DFT results

Within Boltzmann equation in r2SCAN, LiZr2N3 (Cmcm) is found to have a r2SCAN BTE coherent share of κ_lat at room temperature of 2.59 %, an anisotropy factor κ_lat(max)/κ_lat(min) at room temperature from the BTE with the r2SCAN meta-GGA of 2.10, a lattice thermal conductivity along the least conductive direction at room temperature (BTE, r2SCAN) of 10.12 W/m-K, a mean relative phonon linewidth at room temperature (BTE, r2SCAN) of 1.74 % and an average lattice thermal conductivity at room temperature from the Boltzmann transport equation with r2SCAN of 13.97 W/m-K. The (201) surface of ScHf5N4 (C2/m) was studied in DFT (r2SCAN), where its vacuum work function equals 3.99 eV. Within DFT (r2SCAN), Mg2Rh2Zn (P4/mbm) is found to have an ε2 at 3 eV excluding the intraband (Drude) term of 11 and an ε2 at 5 eV excluding the intraband (Drude) term of 7.4. Cu2RhO2F (R-3m) was studied in DFT (r2SCAN), where its average volume per atom equals 12.6 Å3/atom. monoclinic silver dimolybdate (P21/c) was studied in r2SCAN+SOC, where its valence-band spin splitting Δv equals 0.00 meV, its valence-band spin-splitting coefficient α equals 0.00 eV Å, its conduction-electron spin splitting equals 0.00 meV and its SOC-induced spin-splitting parameter α (conduction band) equals 0.00 eV Å. a (100)-oriented CaNiGe surface (P4/nmm) (terminated by half a plane of CaNiGe over CaNiGe) was studied in DFT (r2SCAN), where its vacuum work function equals 3.50 eV. Sr3GaRhO6 (R-3c) was studied in DFT (r2SCAN), where its vib. free energy (50 K) equals 55 meV per atom, its vib. free energy (100 K) equals 54 meV per atom, its vib. free energy (200 K) equals 43 meV per atom, its vib. free energy (298 K) equals 23 meV per atom, its vib. free energy (600 K) equals -74 meV per atom and its vib. free energy (1000 K) equals -260 meV per atom. Within r2SCAN with HSE06 band edges, the V(N) defect in Ca3HfZr2N6 (C2/m) (site 4i at 0.17 0 0.06, in the growth that favours it most) (remark: further charges may be stable) is found to have an E_form at the VBM (q = +3) of -2.79 eV and an E_form at the VBM (q = +2) of -2.41 eV. CoTiF6 (R-3) was studied in hybrid DFT (HSE06), where its calculated electronic band gap equals 3.93 eV. AgCN (P6mm) was studied in PET-MAD-S 1.6+D3(BJ) (machine-learned potential) (remark: doubtful: it relaxed to a cell whose proportions differ from the given one's by over 8%), where its formation enthalpy equals 0.45 eV per atom. As measured, AgCN (trigonal, R3m) has a formation enthalpy of 146 kJ/mol (298 K). Within DFT (r2SCAN), V4CrSi3 (I4/mcm) is found to have a magnetization M of 0.00 Bohr magnetons per atom. Free holes in lithium perchlorate (Pnma) was studied in HSE06+SOC, where its (PF/τ)_max (300 K) equals 15 ×10¹⁰ W/(m K² s), its (PF/τ)_max (600 K) equals 23 ×10¹⁰ W/(m K² s) and its (PF/τ)_max (900 K) equals 24 ×10¹⁰ W/(m K² s). ordered MgTe0.25Se0.5S0.25 (P-4m2) was studied in r2SCAN+rVV10 and r2SCAN, where its Raman shift of the strongest line equals 326 cm^-1, its area percentage of the strongest Raman peak equals 39, its Raman scattering efficiency S of the strongest mode equals 51 ×10⁻⁹ per cm per sr, its total Raman scattering efficiency S equals 130 ×10⁻⁹ per cm per sr and its average electronic permittivity εel equals 4.38. Within DFT (r2SCAN), CaYGa3 (Cmcm) is found to have a calcium electric field gradient (Vzz) of 0.41 ×10²¹ V/m², a η of the EFG at Ca of 0.43, a Ca quadrupolar coupling magnitude of 0.400 MHz, a maximum calcium nuclear quadrupole resonance (NQR) frequency of 0.084 MHz, an yttrium electric field gradient (Vzz) of 1.56 ×10²¹ V/m² and a η of the EFG at Y of 0.16. RhIrB (P21/m) was studied in DFT (r2SCAN), where its average volume per atom equals 11.8 Å3/atom. Within hybrid DFT (HSE06), ScHfIr2 (Cmmm) is found to have a calculated electronic band gap of 0.00 eV.